DFT results

BaThB$_2$C$_2$ (space group C2/m) by r2SCAN → conventional cell volume 436.8 Å³, number of atoms in the cell 24
KBaBiO$_4$ (space group P4/nmm) by r²SCAN+rVV10 → conventional cell volume 240.0 Å³, number of atoms in the cell 14
LiNb2O5 (space group P1) by r2SCAN → conventional cell volume 184.0 Å³, number of formula units Z 2
NbFeCoSi (space group F$\bar{4}$3m) by PBEsol → conventional cell volume 195.5 Å³, number of atoms in the cell 16
Li4Sr3Ti2N6 (space group C2/m) by r2SCAN → conventional cell volume (30 atoms) 405.3 Å³
Ba3Mn2O8 (space group R-3m) by PBE → conventional cell volume (hexagonal axes, Z = 3) 622.8 Å³
Ni$_3$Cu$_3$Sn$_2$ (space group R$\bar{3}$m) by PBE → conventional cell volume (hexagonal axes) 330.0 Å³, number of formula units Z 3, volume per atom 13.75 Å³
K$_2$WCl$_4$F$_2$ (space group C2/m) by r²SCAN+U+rVV10 → conventional cell volume 398.9 Å³, number of atoms in the cell 18
TaWS4 (space group Cm) by PBE+D3(BJ) → conventional cell volume 214.6 Å³, number of formula units Z 2
Rb2N3I (space group P4/mbm) by r2SCAN → conventional cell volume 318.3 Å³, number of formula units Z 2
AuCuSn$_2$ (space group Pmma) by PBEsol → conventional cell volume 164.5 Å³, number of formula units Z 2, volume per atom 20.57 Å³
orthorhombic AlCu₄Ho (space group Cmmm) by r2SCAN → conventional cell volume (12 atoms) 178.6 Å³, volume per atom 14.88 Å³